When valence-band holes in Ti2GeO6 (Ibam, #72) is calculated with r2SCAN + spin-orbit coupling (remark: The holes are so heavy that they may hop rather than move in bands, which the calculation assumes), the Seebeck coefficient at 900 K (doping 1e+18 per cm³) is 856 μV/K, the Seebeck coefficient at 900 K (doping 1e+19 per cm³) is 657 μV/K, the Seebeck coefficient at 900 K (doping 1e+20 per cm³) is 459 μV/K and the Seebeck coefficient at 900 K (doping 1e+21 per cm³) is 261 μV/K.

When conduction-band electrons in BiInO3 (R3c, #161) is calculated with r2SCAN + spin-orbit coupling, the Seebeck coefficient at 900 K (doping 1e+18 per cm³) is -764 μV/K, the Seebeck coefficient at 900 K (doping 1e+19 per cm³) is -566 μV/K, the Seebeck coefficient at 900 K (doping 1e+20 per cm³) is -368 μV/K and the Seebeck coefficient at 900 K (doping 1e+21 per cm³) is -172 μV/K.